DFT results

## Ba6Sr2Ca3 in C2/m
r2SCAN meta-GGA results
per-atom electron population of the occupied Ba(5p) states: 6.0
EF-referenced center of mass of the occupied Ba 5p partial DOS: -14.72 eV

## Ag2 Al1 Sr1 in Pnma
r2SCAN meta-GGA results
per-atom electron population of the occupied Ag(4d) states: 9.8
EF-referenced center of mass of the occupied Ag 4d partial DOS: -5.27 eV
per-atom electron population of the occupied Al(3p) states: 3.0
EF-referenced center of mass of the occupied Al 3p partial DOS: -2.22 eV

## Rb2Pu2HfS6 in C2/m
r2SCAN+rVV10 results
per-atom electron population of the occupied Rb(4p) states: 6.0
occupied Rb 4p band centre relative to the VBM: -11.44 eV
per-atom electron population of the occupied Pu(6d) states: 2.0
per-atom electron population of the occupied Pu(5f) states: 5.3
occupied Pu 5f band centre relative to the VBM: -0.60 eV
per-atom electron population of the occupied Hf(5d) states: 2.5

## In8Ga6Sn in R-3
r2SCAN meta-GGA results
per-atom electron population of the occupied In(5s) states: 1.2
EF-referenced center of mass of the occupied In 5s partial DOS: -4.88 eV
per-atom electron population of the occupied In(5p) states: 1.7
EF-referenced center of mass of the occupied In 5p partial DOS: -3.66 eV
per-atom electron population of the occupied Ga(4s) states: 1.3
EF-referenced center of mass of the occupied Ga 4s partial DOS: -5.45 eV

## Rh4 Si4 Sr1 in P4_2/nmc
r2SCAN meta-GGA results
per-atom electron population of the occupied Rh(4d) states: 8.5
EF-referenced center of mass of the occupied Rh 4d partial DOS: -3.37 eV
per-atom electron population of the occupied Si(3p) states: 2.8
EF-referenced center of mass of the occupied Si 3p partial DOS: -4.34 eV

## Ag3 Hf2 in P4/nmm
r2SCAN meta-GGA results
per-atom electron population of the occupied Hf(5d) states: 3.1
EF-referenced center of mass of the occupied Hf 5d partial DOS: -2.10 eV
per-atom electron population of the occupied Ag(4d) states: 9.7
EF-referenced center of mass of the occupied Ag 4d partial DOS: -5.59 eV

## Rb4La3PuO8 in R-3m
r2SCAN+U results
per-atom electron population of the occupied Pu(6d) states: 1.2
occupied Pu 6d band centre relative to the VBM: -3.73 eV
per-atom electron population of the occupied Pu(5f) states: 5.2
occupied Pu 5f band centre relative to the VBM: -0.60 eV
per-atom electron population of the occupied O(2p) states: 4.9
occupied O 2p band centre relative to the VBM: -3.29 eV

## Ag2 Ga1 La3 in P-3m1
r2SCAN meta-GGA results
per-atom electron population of the occupied La(5d) states: 2.2
EF-referenced center of mass of the occupied La 5d partial DOS: -1.80 eV
per-atom electron population of the occupied La(4f) states: 0.1
EF-referenced center of mass of the occupied La 4f partial DOS: -1.35 eV
per-atom electron population of the occupied Ag(4d) states: 9.7
EF-referenced center of mass of the occupied Ag 4d partial DOS: -5.07 eV

## Ni1 Pt3 in C2/m
r2SCAN meta-GGA results
per-atom electron population of the occupied Ni(3d) states: 8.6
EF-referenced center of mass of the occupied Ni 3d partial DOS: -2.28 eV
per-atom electron population of the occupied Pt(5d) states: 9.0
EF-referenced center of mass of the occupied Pt 5d partial DOS: -3.53 eV

## Ag1 In4 Pd2 Rh1 in R-3m
r2SCAN meta-GGA results
per-atom electron population of the occupied In(5s) states: 1.0
EF-referenced center of mass of the occupied In 5s partial DOS: -6.79 eV
per-atom electron population of the occupied In(5p) states: 2.1
EF-referenced center of mass of the occupied In 5p partial DOS: -3.99 eV

## Cu3 Ge1 O4 in I-42m
r2SCAN+U results
per-atom electron population of the occupied O(2p) states: 5.1
EF-referenced center of mass of the occupied O 2p partial DOS: -4.88 eV

## Ag5 Ca6 Pd1 in Cmmm
r2SCAN meta-GGA results
per-atom electron population of the occupied Pd(4d) states: 9.7
EF-referenced center of mass of the occupied Pd 4d partial DOS: -2.76 eV
per-atom electron population of the occupied Ag(4d) states: 9.9
EF-referenced center of mass of the occupied Ag 4d partial DOS: -5.12 eV